Computed values

In experiments on GeS (alpha-SnS type, Pnma), the bulk modulus is 40.7 GPa. When hexagonal germanium monosulfide [P6₃mc] is calculated with r²SCAN+rVV10, the bulk modulus K is 26 GPa.
We ran DFT-r2SCAN on tetragonal CaGd₃Tb₄N₈ [I4/mmm] and found that its bulk modulus K is 156 GPa.